DFT results

crystal	symmetry	method	result
monoclinic GeAs	C2/m	r²SCAN+rVV10	unit cell volume 566.2 Å³; number of formula units Z 12
RbTlGeI4	#107	r²SCAN+rVV10	cell volume (14 atoms) 589.1 Å³; volume per atom 42.08 Å³
VRuCoGa	#99	mBEEF	conventional cell volume 50.40 Å³; number of atoms in the cell 4
rock-salt AlN	-	SevenNet-0 (machine-learned potential)	volume of the unit cell 67.11 Å³; number of atoms in the cell 8
IrSbP	P21	r²SCAN+rVV10	unit-cell volume 221.8 Å³; number of atoms in the cell 12
Sr5Co2CrO10	#8	PBE+U	volume of the conventional unit cell (Z = 2) 519.1 Å³
Sn2Hg2Se3Te	#160	PET-OMat-S (machine-learned potential)	cell volume (hexagonal axes) 799.9 Å³; number of formula units Z 3
AgCuGa2S2Te2	#5	PET-OMAD-S+D3(BJ) (machine-learned potential)	unit-cell volume 364.6 Å³; number of atoms in the cell 16; volume per atom 22.79 Å³
RuCu2Al6	#139	DFT (LDA)	cell volume (Z = 2) 282.8 Å³
BaCu(SeO3)2	#31	r²SCAN+U	volume of the unit cell (40 atoms) 633.6 Å³
SiC3	#115	DFT (LDA)	unit cell volume 30.99 Å³; number of atoms in the cell 4
MgCdHg2Se4	Cm	DFT (PBEsol)	unit cell volume 447.6 Å³; number of atoms in the cell 16
Mo2CoAl	#216	DFT (PBE)	conventional cell volume 225.6 Å³; number of atoms in the cell 16
Nb3TeS5	#157	r²SCAN+D3(BJ)	unit cell volume 186.1 Å³; number of atoms in the cell 9; volume per atom 20.68 Å³
Ag8OF3	#164	DFT (PBEsol)	unit cell volume (12 atoms) 170.2 Å³
A15 Ta3Au	-	EAM (force field)	cell volume V (8 atoms) 151.6 Å³
Ag6ReCl12	R-3	r²SCAN+rVV10	cell volume V (hexagonal axes, Z = 3) 1306 Å³; volume per atom 22.92 Å³
Mo9Se11	P63/m	DFT (r2SCAN)	conventional cell volume (Z = 2) 964.8 Å³; volume per atom 24.12 Å³
Ti3P	Pm-3n	hybrid DFT (HSE06)	volume of the unit cell 116.9 Å³; number of formula units Z 2
CdS	#136	PET-MAD-S 1.6 (machine-learned potential)	cell volume V (8 atoms) 212.3 Å³
In5BAs6	#6	DFT (PBEsol)	volume of the conventional unit cell (12 atoms) 305.2 Å³; volume per atom 25.44 Å³
W2Co3Ir3	#6	DFT (r2SCAN)	conventional cell volume (Z = 1) 105.7 Å³
Mg7Sn	I4/mmm	MACE-MPA-0 (machine-learned potential)	volume of the conventional unit cell (16 atoms) 367.2 Å³; volume per atom 22.95 Å³
YZr2	#63	DFT (r2SCAN)	volume of the unit cell (12 atoms) 313.3 Å³; volume per atom 26.11 Å³
Na2IrH7	C2/c	r²SCAN+rVV10	cell volume V 426.8 Å³; number of atoms in the cell 40; volume per atom 10.67 Å³
NiAgIn	#156	DFT (LDA)	unit-cell volume 90.87 Å³; number of atoms in the cell 6
Zn2TiSnO6	#146	rigid-ion Morse (force field)	unit cell volume (hexagonal axes) 316.8 Å³; number of formula units Z 3; volume per atom 10.56 Å³
Cs3RbCu2P2	#6	DFT (r2SCAN)	volume of the conventional unit cell 257.3 Å³; number of formula units Z 1
BN	F-43m	DFT (r2SCAN)	cell volume V 47.17 Å³; number of atoms in the cell 8
RbAuClF2	#12	rev-vdW-DF2	volume of the conventional unit cell 483.5 Å³; number of atoms in the cell 20
Ba2TiSnSe6	#225	MACE-MPA-0 (machine-learned potential)	conventional cell volume 1138 Å³; number of atoms in the cell 40; volume per atom 28.46 Å³
HfCrN2	#164	SevenNet-l3i5 (machine-learned potential)	unit cell volume (Z = 1) 42.34 Å³; volume per atom 10.59 Å³